compound; symmetry; case; theory; remark; result
Mg₄SnGeS₆; P3̄m1; carriers: holes, per-atom: 0.1; r2SCAN; -; "r2SCAN-calculated critical temperature for superconductivity at a hole doping level of 0.1 per atom 12.3 K; superconducting critical temperature T_c at a hole doping of 0.1 per atom (anisotropic theory, r2SCAN) 12.9 K; e-ph coupling parameter for 0.1 doped holes per atom using the r²SCAN functional 1.04; r2SCAN ω_ln for hole doping of 0.1 per atom 14.1 meV"
AgCu₂SbS₄; I4̄2m; Ag(Cu) defect, optimal growth conditions for forming the defect; r2SCAN with HSE06 band edges; -; charge-state 0 formation energy (E_F at the VB maximum) 0.05 eV
Sn2TeSe; R3m; -; r2SCAN+rVV10; -; "Pugh's ratio B/G 2.17; speed of sound (longitudinal) 2.60 km s⁻¹; transverse speed of sound 1.39 km s⁻¹; mean acoustic wave velocity 1.55 km s⁻¹; T_Debye 147 K; lower limit of lattice thermal conductivity 0.30 W m⁻¹ K⁻¹"
K2Cu3P4O12F4; P21/c; -; r2SCAN; -; electron effective mass along b 2.6 m0
YAuSi; P6₃/mmc; neutral Au(Si) defect, simulation box of 24 atoms; r2SCAN; -; DOS near E_F (about ±0.4 eV) 0.438 states/eV per atom
In₂Ga₃P₂As₃; R3m; -; PET-OMAD-S (machine-learned potential); -; K_0 64 GPa
CrAl₈; I4/mmm; -; r2SCAN; -; magnetic moment 0.4 μB/atom
amorphous P12Se88; -; -; r2SCAN+rVV10; "a learned potential made the glass; this method failed its lab check; its conductivities tend to be low"; "κ at 300 K in the Allen-Feldman model 0.127 W m⁻¹ K⁻¹; thermal diffusivity D at T = 300 K 0.0989 mm²/s"